formula; symmetry; method; result
orthorhombic ZnNiCoO4; Imma; PBEsol; "cell volume 266.3 Å³; number of atoms in the cell 28"
rhombohedral TiFe3Bi3PbO12; R3; r2SCAN; cell volume (hexagonal axes, 60 atoms) 758.8 Å³